DFT results

LaMgGa2Al [I-4m2, tetragonal] by r2SCAN meta-GGA => convex hull distance ΔE_hull 0.0 meV/atom, cohesive energy 3.54 eV per atom, DOS at the Fermi level 0.47 per eV per atom, bare electronic specific heat coefficient γ 5.55 mJ/(mol K²), ρ 5.12 g/cm^3
CoNiZn2 [I4/mmm, tetragonal] by r2SCAN meta-GGA => convex hull distance ΔE_hull 60 meV/atom, cohesive energy 3.19 eV per atom, DOS at the Fermi level 0.39 per eV per atom, bare electronic specific heat coefficient γ 3.64 mJ/(mol K²), ρ 8.65 g/cm^3
Ta4ZnC2P [P-6m2, hexagonal] by r2SCAN meta-GGA => convex hull distance ΔE_hull 67 meV/atom, cohesive energy 7.12 eV per atom, DOS at the Fermi level 0.32 per eV per atom, bare electronic specific heat coefficient γ 6.08 mJ/(mol K²), ρ 12.62 g/cm^3, ΔE_f with SOC -0.634 eV per atom
KRh2SbAs [I4mm, tetragonal] by r2SCAN meta-GGA => convex hull distance ΔE_hull 0.0 meV/atom, cohesive energy 4.07 eV per atom, DOS at the Fermi level 0.30 per eV per atom, bare electronic specific heat coefficient γ 3.55 mJ/(mol K²), ρ 6.27 g/cm^3, ΔE_f with SOC -0.636 eV per atom
Ca3In2Si4 [C2/m, monoclinic] by r2SCAN meta-GGA => convex hull distance ΔE_hull 143 meV/atom, cohesive energy 3.64 eV per atom, DOS at the Fermi level 0.18 per eV per atom, bare electronic specific heat coefficient γ 3.87 mJ/(mol K²), ρ 3.65 g/cm^3
Eu2NiPdGa4 [Amm2, orthorhombic] by r2SCAN meta-GGA => convex hull distance ΔE_hull 34 meV/atom, cohesive energy 3.68 eV per atom, DOS at the Fermi level 0.68 per eV per atom, bare electronic specific heat coefficient γ 12.80 mJ/(mol K²), ρ 7.87 g/cm^3
WNi12In3 [P4/mmm, tetragonal] by r2SCAN meta-GGA => convex hull distance ΔE_hull 38 meV/atom, cohesive energy 4.50 eV per atom, DOS at the Fermi level 0.41 per eV per atom, bare electronic specific heat coefficient γ 15.7 mJ/(mol K²), ρ 10.37 g/cm^3, ΔE_f with SOC -0.065 eV per atom
Zr3PdCu2Al3 [P-62m, hexagonal] by r2SCAN meta-GGA => convex hull distance ΔE_hull 0.0 meV/atom, cohesive energy 5.03 eV per atom, DOS at the Fermi level 0.44 per eV per atom, bare electronic specific heat coefficient γ 9.27 mJ/(mol K²), ρ 6.42 g/cm^3
LaMg2Pd4Al [R-3m] by r2SCAN meta-GGA => convex hull distance ΔE_hull 61 meV/atom, cohesive energy 4.17 eV per atom, DOS at the Fermi level 0.47 per eV per atom, bare electronic specific heat coefficient γ 8.88 mJ/(mol K²), ρ 7.20 g/cm^3
Hf3Co8Cu [R3m] by r2SCAN meta-GGA => convex hull distance ΔE_hull 38 meV/atom, cohesive energy 5.27 eV per atom, DOS at the Fermi level 0.94 per eV per atom, bare electronic specific heat coefficient γ 26.8 mJ/(mol K²), ρ 11.28 g/cm^3, ΔE_f with SOC -0.208 eV per atom
Ba2CaF8 [C2/m] by r2SCAN meta-GGA => convex hull distance ΔE_hull 77 meV/atom, cohesive energy 4.57 eV per atom, DOS at the Fermi level 0.12 per eV per atom, bare electronic specific heat coefficient γ 3.1 mJ/(mol K²), ρ 4.29 g/cm^3
Fe3Co [P21/m, monoclinic] by r2SCAN meta-GGA => convex hull distance ΔE_hull 52 meV/atom, cohesive energy 4.76 eV per atom, DOS at the Fermi level 0.42 per eV per atom, bare electronic specific heat coefficient γ 4.00 mJ/(mol K²), ρ 8.18 g/cm^3